We ran DFT (PBEsol) on hexagonal potassium antimonide and found that its compression modulus is 13 GPa.

When Pa₃Ni₃Sb₄ (I4̄3d) (no spin) is calculated with r2SCAN+rVV10, the compression modulus is 132 GPa.

We ran PET-OMAD-S (machine-learned potential) on gamma-TiAl (P4/mmm) and found that its compression modulus is 107 GPa. As measured, TiAl (γ, P4/mmm) has a bulk modulus of 111 GPa.

We ran r2SCAN+rVV10 on K3AuCl2 (I4/mmm) and found that its compression modulus is 18 GPa.

We ran DFT (r2SCAN) on PbZr(BO3)2 (R-3) and found that its compression modulus is 114 GPa.

When antifluorite magnesium silicide (-3% uniaxial strain along [001]) is calculated with DFT (PBEsol), the compression modulus is 61 GPa. Experimentally, unstrained Mg2Si (Fm-3m) has a bulk modulus of 55 GPa.

We ran PET-OMAD-S (machine-learned potential) on Cs₃KBr₄ (Pm3̄m) and found that its compression modulus is 13 GPa.

When sodium chloride is calculated with DFT (PBE), the compression modulus is 24 GPa. Experiment gives it a bulk modulus of 24.3 GPa.

We ran PET-OMat-S (machine-learned potential) on CoPdNi (P3m1) and found that its compression modulus is 182 GPa.

When Zr3TiO8 (C222) is calculated with DFT (PBEsol), the compression modulus is 185 GPa.

When Mg₅Be₃B₁₂ (P2/m) is calculated with DFT (PBE), the compression modulus is 145 GPa.

We ran DFT (r2SCAN) on CsKHg2F6 (P4/mmm) and found that its compression modulus is 59 GPa.

We ran DFT (PBE) on Nb₆SnSb (Pm3̄) and found that its compression modulus is 167 GPa.

When NiRu₃Os₂Ir₂ (Cmmm) is calculated with DFT (PBE), the compression modulus is 326 GPa.

When K₂MgI₄ (I4/mmm) is calculated with DFT (PBE), the compression modulus is 13 GPa.

When HfTiCN (P3m1) is calculated with DFT (r2SCAN), the compression modulus is 253 GPa.